compound	symmetry	theory	result
CaLaSn	P4/nmm, #129	r2SCAN	E_above_hull 20 meV/atom; cohesion energy 3.84 eV per atom; DOS(E_F) 0.40 per eV per atom; band value of the electronic specific heat coefficient 2.82 mJ/(mol K²); ρ 4.95 g/cm3; spin-orbit-corrected formation energy per atom -0.749 eV per atom
Ba4PtSn	C2/c	r2SCAN	E_above_hull 103 meV/atom; cohesion energy 3.49 eV per atom; DOS(E_F) 0.68 per eV per atom; band value of the electronic specific heat coefficient 9.66 mJ/(mol K²); ρ 5.53 g/cm3; spin-orbit-corrected formation energy per atom -0.624 eV per atom
Ge₂MnTe₄	R-3m, #166	r2SCAN+rVV10	vibrational contribution to the entropy at 50 K 50.4 J/(mol K); vibrational contribution to the entropy at 100 K 128.1 J/(mol K); vibrational contribution to the entropy at 200 K 233.1 J/(mol K); vibrational contribution to the entropy at 298 K 300.3 J/(mol K); vibrational contribution to the entropy at 600 K 420.0 J/(mol K); vibrational contribution to the entropy at 1000 K 508.9 J/(mol K)
Bi₂Ge₂Zr₅	Cmce, #64	r2SCAN, harmonic	high-to-low edge ratio of the lowest-lying vibrational band gap at the r2SCAN level (1 if no gap opens) 1; r2SCAN zero-point vibrational energy 27.5 meV/atom; r2SCAN vibrational entropy at 298 K 325.8 J/(mol K)